Computed values

[r²SCANh] Al18 Ga1 In17 P36 (space group Pm, monoclinic): net moment = 0.00 μB/formula unit
[GGA-PBE] Al8 Fe4 La1 (space group I4/mmm, tetragonal) (remark: other calculations of this phase find no net moment): total magnetic moment = 5.80 μB/formula unit
[r²SCAN+U] Cr1 Mg1 Mn1 O4 (space group C2/c, monoclinic): net magnetic moment = 0.00 μB/formula unit
[optB86b-vdW] Cr1 Ni5 (space group Cmmm, orthorhombic): net moment = 1.70 μB/formula unit
[r²SCAN] O6 Sc2 W1 (space group P321, trigonal): total magnetic moment per formula unit = 0.00 μB
[r²SCAN] P1 Pt1 Sm1 (space group P6̄m2, hexagonal) (remark: 4f moments left out): net magnetic moment = 0.00 μB per formula unit
[GGA-PBEsol] low-temperature orthorhombic La₂NiO₄ (remark: other calculations of this phase find no net moment): total spin moment per formula unit = 0.55 μB
[WC] Co1 Fe2 Ni1 (space group P4/mmm, tetragonal): magnetic moment per formula unit = 7.72 μB